{"formula": "ordered Hf0.5Zr0.5GeO4", "sg": "I-4", "xc": "DFT-r2SCAN", "unit cell volume (24 atoms) [Å³]": 249.7}
{"formula": "Ba3Fe4O9", "sg": "Im-3", "xc": "r2SCAN+U", "conventional cell volume (128 atoms) [Å³]": 2301, "volume per atom [Å³]": 17.98}
{"formula": "brucite H2MgO2", "sg": "P-3m1", "xc": "rVV10", "conventional cell volume (Z = 1) [Å³]": 40.92}
{"formula": "Ga3As2Sb", "sg": "I-4m2", "xc": "PET-MAD-S 1.6 (machine-learned potential)", "unit cell volume (Z = 2) [Å³]": 297.2, "volume per atom [Å³]": 24.77}